crystal & space group & theory & B/G & compressional wave velocity [km/s] & transverse sound velocity [km/s] & average speed of sound [km/s] & ΘD [K] & minimum lattice thermal conductivity κ_min [W m⁻¹ K⁻¹] \\
\hline
potassium europium chromium oxide (KEuCr2O8) & No. 12 & r²SCAN & 1.78 & 3.24 & 1.83 & 2.04 & 234 & 0.57 \\
BaSiF6 & No. 166 & r²SCAN & 2.17 & 4.76 & 2.54 & 2.84 & 359 & 0.99 \\